Simulation summary

r2SCAN+rVV10 and PBEsol+U predicts that tetragonal Zn₄MnTe₅ (zinc manganese telluride) [I4̄] has a maximum longitudinal piezoelectric modulus e of 0.05 C/m2, a maximum longitudinal piezoelectric strain coefficient of 0.8 pC/N, a largest shear piezoelectric modulus d of 1.4 pC/N, a hydrostatic charge coefficient dh (absolute value) of 0.0 pC/N, a highest longitudinal piezoelectric coefficient g of 8.1 mV m/N and a largest squared electromechanical coupling coefficient for thickness vibration of 0.0 %.

r²SCAN predicts that orthorhombic YSc₂Si₄ (yttrium scandium silicide) [Immm] (remark: metallic, and in good metals electrons carry most of the heat) has a bulk-to-shear modulus ratio of 1.51, a longitudinal wave velocity of 7.23 km s⁻¹, a transverse wave speed cT of 4.29 km s⁻¹, a Debye velocity of 4.75 km s⁻¹, a Debye temperature TD of 536 K and a theoretical minimum κL of 1.3 W m-1 K-1.

r2SCAN+rVV10 predicts that the cubic GaP(110)/hexagonal MoS₂(0001) interface has an interfacial work of separation of 0.27 J/m2, a shortest interatomic distance across the interface of 3.37 Å and a potential step due to the interface dipole of -0.08 eV.

r²SCAN predicts that rhombohedral Zr₂Co₃Zn intermetallic [R3̄m] has an Im ε_inter at ħω = 3 eV of 18 and an Im ε_inter at ħω = 5 eV of 7.7.

r²SCAN gives Bi2MgO5 [Cmcm] a maximum ρλ over the transport axes of 312 ×10⁻¹⁶ Ω m².

r²SCAN gives tetragonal Zr₃Fe₂Cu intermetallic [P4/mmm] a volume per atom of 17 Å^3/atom.

r2SCAN with HSE06's shift predicts that amorphous Si₀.₆₄Al₀.₂₇Ti₀.₀₉O₁.₈₆₅ (remark: a learned potential made the glass) has a computed band gap energy by the Tauc method of 4.695 eV and a real part of the refractive index at 633 nm of 1.559.

r²SCAN predicts that tetragonal K₃BeF₅ (potassium beryllium fluoride) [I4/mcm] has an E_hull of 0.0 meV/atom, a crystal binding energy relative to isolated atoms of 4.43 eV atom⁻¹ and a density of 2.73 g cm⁻³.

r²SCAN predicts that tetragonal La₂Zn₇Sn intermetallic [P4̄m2] has a ħω_p (intraband, unscreened) of 4.45 eV, a minimum Drude plasma frequency over polarization directions of 3.59 eV, an energy of the lowest-lying plasmon of 12.67 eV, a Q_LSP (−ε′/ε″) at 633 nm of 0.09, an αs (opaque sample) of 39 % and a luminous transmittance of a 10 nm thick film of 22 %.

r2SCAN+rVV10 predicts that amorphous C-H-Si (31 at.% H and 31 at.% Si, balance C, 2.325 g/cc) (remark: a learned potential made the glass) has a calculated pressure of -2.6 GPa.

r2SCAN+rVV10 gives BaAgI3 [C2/m] an E_hull of 43 meV/atom, a crystal binding energy relative to isolated atoms of 3.27 eV atom⁻¹, a density of 5.18 g cm⁻³ and a SOC-corrected formation energy of -1.306 eV atom⁻¹.

r²SCAN predicts that Hf2Mn3Fe [R-3m] has a volume per atom of 15 Å^3/atom.

r2SCAN+rVV10 predicts that Ba3Mn4Zn3As4Te4 [I-4m2] has a magnetization M of 0.0 μB per atom.

PET-OMat-S (machine-learned potential) predicts that Ga5PSb4 [R3m] (on the lattice of In5PSb4) (remark: without LO-TO splitting) has a maximum zone-center phonon frequency (no LO-TO splitting) of 262 cm⁻¹.

r²SCAN gives hexagonal Ru₂B₃ (ruthenium boride) [P6₃/mmc] a directionally averaged linear thermal expansion coefficient αL at 100 K of 1.3 ×10⁻⁶ K⁻¹, a directionally averaged linear thermal expansion coefficient αL at 200 K of 3.4 ×10⁻⁶ K⁻¹, a directionally averaged linear thermal expansion coefficient αL at room temperature of 4.9 ×10⁻⁶ K⁻¹, a directionally averaged linear thermal expansion coefficient αL at 400 K of 5.7 ×10⁻⁶ K⁻¹, a directionally averaged linear thermal expansion coefficient αL at 500 K of 6.2 ×10⁻⁶ K⁻¹ and a directionally averaged linear thermal expansion coefficient αL at 700 K of 6.8 ×10⁻⁶ K⁻¹.

r²SCAN predicts that tetragonal MgPd intermetallic [P4/mmm] has an abs(CQ) for Pd of 17.7 MHz and a position of the highest-frequency peak in the palladium NQR spectrum of 5.30 MHz.

r2SCAN+rVV10 gives a (102)-oriented tetragonal ordered Cd₀.₅Zn₀.₅GeP₂ surface [I4̄] a specific surface energy of 1.0 J/m2.

r2SCAN+rVV10 with HSE06 band edges gives cubic SrTiO₃(100) grown on zinc-blende ZnTe(100) a VBO (SrTiO₃ relative to ZnTe) of -2.08 eV and a CBO (SrTiO₃ relative to ZnTe) of -0.783 eV.

r²SCAN predicts that monoclinic La₃IrAu₂ intermetallic [C2/m] has a Bader volume averaged over La sites of 22.9 Å^3, a Bader volume averaged over Ir sites of 33.0 Å^3 and a Bader volume averaged over Au sites of 34.9 Å^3.

r²SCAN predicts that rhombohedral Ba₂AgO₂F [R3̄m] has a volume per atom of 23 Å^3/atom.

r²SCAN predicts that tetragonal Ba₂RhO₃F [P4/nmm] (calculated at 300 K) has a median velocity of phonons carrying heat along the worst-conducting direction of 1.3 km s⁻¹ and a median phonon lifetime (heat-carrying modes, minimum-κ direction) of 11 ps.

r2SCAN+U gives monoclinic BaCr(AsO₄)₂ [C2/m] (calculated at 300 K) a phonon frequency below which 50% of the heat is carried of 85 cm⁻¹ and a phonon frequency below which 90% of the heat is carried of 345 cm⁻¹.

In experiments on KNbO3 (Pm-3m), the C11 is 255 GPa (cubic perovskite) and the C12 is 80 GPa (cubic perovskite). SCAN predicts that KNbO3 [Pm-3m] has an effective isotropic shear modulus μ of 126 GPa, a polycrystalline elastic modulus E of 311 GPa, an effective isotropic Poisson ratio of 0.237, a second-order elastic constant C11 of 427 GPa, a second-order elastic constant C12 of 82.1 GPa and a second-order elastic constant C13 of 82.1 GPa.

r2SCAN+rVV10 gives a chemically disordered alloy of GaTe₀.₂₅Se₀.₇₅ [P6₃/mmc] a mixing enthalpy ΔH_mix of 11.5 meV/atom, an alloy interaction parameter of 0.122 eV per shared site, a density of 5.10 g cm⁻³ and a relative volume deviation from Vegard's law of 0.8 %.